DFT results

Ag2ZnSiO4 (space group I-4, no. 82) by r²SCAN+rVV10 => total magnetic moment per formula unit 0.00 μB
Rb3W2Br9 (space group R3m) by r2SCAN => net moment 0.00 μB per formula unit
CeOs2B2 (space group Fddd, no. 70) by PBE => net moment 0.00 μB per formula unit
Fe6AlGe (space group P4/mmm, no. 123) by r2SCAN => net magnetic moment per formula unit 14.79 μB
K2NiF4-type Ba2SnO4 by r²SCANh => magnetic moment per formula unit 0.00 μB
LaCo3O6 (space group C2/m, no. 12) by r²SCAN+U => total magnetic moment 0.00 μB/formula unit
UPb2 (space group Cmmm, no. 65) by r2SCAN (remark: another spin order may be lower) => magnetic moment 2.93 μB per formula unit
Cu2NiGeO5 (space group C2/m) by LDA => net moment 1.53 μB/formula unit
HfZrIr2Co2In2 (space group P-4m2) by v2-sregTM (remark: another spin order may be lower) => total spin moment 2.03 μB/formula unit
KCrAs2S7 (space group C2, no. 5) by PBEsol (remark: other calculations of this phase find no net moment) => total magnetic moment per formula unit 3.00 μB
W4CrFePtCu (space group P4/nmm, no. 129) by r2SCAN (remark: the magnetic order is undecided) => magnetic moment 2.57 μB/formula unit
Ta2MnFe (space group P4/mmm, no. 123) by vdW-DF-C09 => total spin moment 0.73 μB/formula unit
MnFeCo2Si2 (space group Pmc21, no. 26) by r2SCAN (remark: another spin order may be lower) => magnetic moment 6.48 μB per formula unit
Ca6La14Sn7GeO42 (space group R3, no. 146) by HSE06 => total magnetic moment 0.00 μB per formula unit
AlTiN2 (space group R-3m, no. 166) by r2SCAN => net magnetic moment per formula unit 0.00 μB
LaIrC (space group P42/mmc) by r2SCAN => total spin moment 0.00 μB per formula unit
TiNiPt6 (space group P4/mmm, no. 123) by r2SCAN => total spin moment 0.00 μB per formula unit
Rb2CuMgF6 (space group P4/mmm, no. 123) by r2SCAN => net moment per formula unit 1.0 μB
SrRhIrAs2 (space group I-4m2, no. 119) by r2SCAN => magnetic moment 0.00 μB per formula unit
BaGeO2(SO4) (space group P21/m, no. 11) by r2SCAN => magnetic moment 0.00 μB/formula unit
Gd2AuGa6Si4 (space group R-3m, no. 166) by PBE+U (remark: another spin order may be lower) => net magnetic moment 14.46 μB/formula unit
NaLiZn4In2Te8 (space group Pm, no. 6) by HSE06 => magnetic moment 0.00 μB per formula unit
MnTa2F12 (space group P-1, no. 2) by rVV10 => net moment 5.00 μB/formula unit
MnS (space group Fm-3m) by r2SCAN (remark: not the ground state) => total magnetic moment 4.99 μB per formula unit